DFT results

Ru2NdP2 (I4/mmm, no. 139) / DFT (r2SCAN) / ρ_calc 8.17 g/cc / energy relative to the most stable decomposition products -49 meV/atom / D(E_F) 0.45 per eV per atom
AgReF6 (R-3) / DFT (r2SCAN) / heat of formation -2.08 eV/atom
TaZr2C2N (P-3m1, no. 164) / DFT (r2SCAN) / atomic volume 12.0 Å^3/atom
PdNaCsBr6 (F-43m, no. 216), NSP calculation / r²SCAN+rVV10 / theoretical minimum direct band gap 0.30 eV
MnMgF4 (P2/c, no. 13) / r²SCAN+U+rVV10 / ρ_calc 3.69 g/cc / energy relative to the most stable decomposition products 7 meV/atom
Na2MnO2 (Immm), double counting: following, kelvin: 600 / PBEsol+DMFT at 600 K, paramagnetic / band gap of the paramagnetic state from DMFT 0.0 eV / maximum persistent local moment μ_loc (one Cartesian component, paramagnetic DMFT) 4.3 μ_B / largest instantaneous local magnetic moment along one axis from DMFT 4.36 μ_B
RuLaGe (P4/nmm, no. 129) / DFT (r2SCAN) / ρ_calc 7.80 g/cc / cohesive energy 5.45 eV/atom / D(E_F) 0.811 per eV per atom
antifluorite lithium selenide, -1% [111] uniaxial strain / WC / theoretical E_g (direct) 3.305 eV